{"formula": "crystalline TiZrC2 on top of a-HfO2, interfacial oxygen 4.5 nm⁻²", "xc": "r²SCAN with HSE06 band edges", "remark": "a learned potential made the glass; doubtful", "hole barrier [eV]": 4.484}
{"formula": "BaSrEuBiO6", "sg": "P-1", "xc": "DFT (r2SCAN)", "nearest neighbours (Bi–O) [Å]": 2.10, "nearest neighbours (Eu–O) [Å]": 2.26, "nearest neighbours (Sr–O) [Å]": 2.56, "nearest neighbours (Ba–O) [Å]": 2.68}
{"formula": "HfZrO4", "sg": "Pc", "case": "Al on Hf's site next to Ta on Hf's site, an ordered alloy", "xc": "hybrid DFT (HSE06)", "remark": "some electrons of Al_Hf–Ta_Hf(-4) may be the host's own; Al_Hf–Ta_Hf(-4) may not be converged; some electrons of Ta_Hf(-3) may be the host's own", "binding energy (positive if they attract) (Al_Hf(-1) + Ta_Hf(-3) → Al_Hf–Ta_Hf(-4)) [eV]": -0.22}
{"formula": "Mg2CuGe", "sg": "P2_1/m", "xc": "DFT (r2SCAN)", "mean Bader charge (Mg) [e]": 1.55, "mean Bader charge (Cu) [e]": -1.38, "mean Bader charge (Ge) [e]": -1.71}
{"formula": "Ag7Cu", "sg": "P4/mmm", "xc": "EAM (force field)", "remark": "without LO-TO splitting", "highest zone-center phonon frequency [cm-1]": 197}
{"formula": "K2Fe(SO4)2·6H2O", "sg": "P2_1/c", "xc": "r²SCAN+U", "elastic constant (C46) [GPa]": -0.3}
{"formula": "Yb2Pd6In13", "sg": "C2/m", "xc": "DFT (r2SCAN)", "states at the Fermi level per eV per atom of its element (Yb 5d)": 0.32, "states at the Fermi level per eV per atom of its element (Yb 4f)": 0.98, "states at the Fermi level per eV per atom of its element (Pd 4d)": 0.14, "states at the Fermi level per eV per atom of its element (In 5s)": 0.047, "states at the Fermi level per eV per atom of its element (In 5p)": 0.22}
{"formula": "InAl2As3", "sg": "Cc", "xc": "PET-OMat-S (machine-learned potential)", "elastic Debye temperature [K]": 316.5}
{"formula": "IrPS", "sg": "P2_13", "case": "at 300 K", "xc": "DFT (r2SCAN)", "frequency below which heat is carried in 100 nm grains (50%) [cm-1]": 111, "frequency below which heat is carried in 100 nm grains (90%) [cm-1]": 176}
{"formula": "Rb2CdF4", "sg": "I4/mmm", "xc": "DFT (r2SCAN)", "hole mass (harmonic mean over directions) [m_e]": 1.006}
{"formula": "K2NaInP2", "sg": "Ibam", "case": "conduction electrons", "xc": "r²SCAN+SOC", "highest power factor over relaxation time (with a coefficient of at least 100 microvolt per K, 300 K) [×10¹⁰ W/(m K² s)]": 1.8}
{"formula": "AgInGeTe4", "sg": "I-4", "xc": "HSE06+SOC", "undoped Seebeck coefficient (a, 600 K) [μV/K]": 161, "undoped Seebeck coefficient (a, 900 K) [μV/K]": 130, "undoped Seebeck coefficient (c, 600 K) [μV/K]": -29, "undoped Seebeck coefficient (c, 900 K) [μV/K]": 56}
{"formula": "C13H10N4S5", "sg": "C2", "xc": "r²SCAN+D3(BJ)", "lattice constant b [Å]": 5.634, "lattice constant c [Å]": 6.629, "density [g/cm³]": 1.625, "mean distance to the nearest neighbour [Å]": 1.234, "β of the conventional cell [°]": 99.60, "shortest distance from N to its first shell of neighbours [Å]": 1.018}
{"formula": "Sr3SnSe4", "sg": "Pmm2", "xc": "hybrid DFT (HSE06)", "theoretical least direct gap [eV]": 1.11, "theoretical band gap with spin-orbit coupling [eV]": 1.05, "theoretical least direct gap with spin-orbit coupling [eV]": 1.07}
{"formula": "Pd2ZnAl2", "sg": "P-3m1", "xc": "DFT (r2SCAN)", "volume [Å³/atom]": 15.9}
{"formula": "Ga2B4N5P", "sg": "P3m1", "case": "on the lattice of Al2B4N5P", "xc": "SCAN", "remark": "doubtful", "density of states within about 0.4 eV of the Fermi level [states/eV per atom]": 0.189}